crystal & space group & functional & result \\
\hline
Sr$_2$Ge$_3$O$_8$ & P$\bar{3}$, no. 147 & r²SCAN & unit cell volume 187.2 Å³; number of atoms in the cell 13; volume per atom 14.40 Å³ \\
K$_2$MgHgCdTe$_4$ & I222, no. 23 & r²SCAN+rVV10 & unit cell volume 1242 Å³; number of formula units Z 4 \\